DFT results

tetragonal CuAl₃ (space group I4/mmm, #139) by GGA-PBE → calculated bandgap energy 0.0 eV